{"compound": "Al4Ge3", "space_group": "Pnnm", "method": "DFT-r2SCAN", "net magnetic moment μ [μB/atom]": 0.0}
{"compound": "NaHgAs", "space_group": "#216", "method": "r2SCAN+rVV10", "net magnetic moment μ [μB/atom]": 0.0}
{"compound": "MnPt6Zn5", "space_group": "#65", "system": "(010) slab, 6.0 Å thick layer", "method": "DFT-PBEsol", "remark": "not the ground state", "net magnetic moment μ [μB/atom]": 0.4}
{"compound": "Co4CuAgAl2", "space_group": "#65", "system": "(001) in-plane biaxial strain of +3%", "method": "DFT-PBEsol", "net magnetic moment μ [μB/atom]": 0.6}
{"compound": "Er3Ag4Sn4", "space_group": "#71", "method": "DFT-r2SCAN", "remark": "4f moments left out", "net magnetic moment μ [μB/atom]": 0.0}
{"compound": "Ba3GeCl2", "space_group": "#71", "method": "r2SCAN+rVV10", "net magnetic moment μ [μB/atom]": 0.0}
{"compound": "Co6PtPd", "space_group": "P4/mmm", "system": "+1.2% uniaxial strain along [110]", "method": "PBEsol+SOC", "net magnetic moment μ [μB/atom]": 1.4}
{"compound": "C18H8Cl2CuI2N2O2", "space_group": "#14", "method": "r2SCAN+rVV10", "net magnetic moment μ [μB/atom]": 0.0}
{"compound": "BaRu2P2", "space_group": "#139", "method": "DFT-r2SCAN", "net magnetic moment μ [μB/atom]": 0.0}
{"compound": "Pb3Bi4O9", "space_group": "R3", "method": "DFT-HSE06", "net magnetic moment μ [μB/atom]": 0.0}
{"compound": "Cu3Ta7O19", "space_group": "#176", "method": "r2SCAN+rVV10", "net magnetic moment μ [μB/atom]": 0.0}
{"compound": "Ti2VCN2", "space_group": "Cm", "method": "DFT-HSE06", "net magnetic moment μ [μB/atom]": 0.3}
{"compound": "strontium fluorosilicate", "space_group": "#166", "method": "DFT-r2SCAN", "net magnetic moment μ [μB/atom]": 0.0}
{"compound": "Gd2MgCrO6", "space_group": "P-1", "method": "r2SCAN+U", "net magnetic moment μ [μB/atom]": 0.0}
{"compound": "Pd4Co4Si3Ge", "space_group": "#6", "method": "DFT-PBEsol", "net magnetic moment μ [μB/atom]": 0.1}
{"compound": "NaSr2OsO6", "space_group": "#14", "method": "DFT-r2SCAN", "net magnetic moment μ [μB/atom]": 0.1}
{"compound": "Ag2IrO5", "space_group": "#15", "method": "DFT-r2SCAN", "net magnetic moment μ [μB/atom]": 0.0}
{"compound": "MoCo4Pt", "space_group": "#216", "method": "DFT-PBEsol", "net magnetic moment μ [μB/atom]": 0.5}
{"compound": "Fe2IrBe", "space_group": "F-43m", "method": "DFT-r2SCAN", "net magnetic moment μ [μB/atom]": 1.5}
{"compound": "ScRh3", "space_group": "#221", "method": "DFT-r2SCAN", "net magnetic moment μ [μB/atom]": 0.0}
{"compound": "CaEu3Sn8", "space_group": "#164", "method": "PBEsol+SOC", "net magnetic moment μ [μB/atom]": 1.7}
{"compound": "Mn4Rh4BiSb3", "space_group": "#215", "method": "AM05", "net magnetic moment μ [μB/atom]": 1.1}
{"compound": "As8Te3", "space_group": "#166", "method": "r2SCAN+D4", "net magnetic moment μ [μB/atom]": 0.0}
{"compound": "RhCo2Ni", "space_group": "#25", "method": "DFT (LDA)", "net magnetic moment μ [μB/atom]": 1.1}
{"compound": "rock-salt europium(II) telluride", "method": "DFT-PBE", "net magnetic moment μ [μB/atom]": 3.5}
{"compound": "LiMnOsTcO6", "space_group": "C2", "method": "r2SCAN+U", "net magnetic moment μ [μB/atom]": 0.5}
{"compound": "Ag2V3TeS6", "space_group": "#6", "method": "DFT-r2SCAN", "net magnetic moment μ [μB/atom]": 0.0}
{"compound": "Li3Fe2(AsO4)3", "space_group": "#14", "method": "r2SCAN+U", "net magnetic moment μ [μB/atom]": 0.0}
{"compound": "Zr2Be2I", "space_group": "#194", "method": "DFT-r2SCAN", "net magnetic moment μ [μB/atom]": 0.0}
{"compound": "Gd6NiTe2", "space_group": "#189", "method": "r2SCAN+rVV10", "net magnetic moment μ [μB/atom]": 5.3}
{"compound": "MnScZr2S6", "space_group": "#146", "method": "DFT-r2SCAN", "net magnetic moment μ [μB/atom]": 0.4}
{"compound": "Ca2CeMoO6", "space_group": "#14", "method": "r2SCAN+U", "net magnetic moment μ [μB/atom]": 0.2}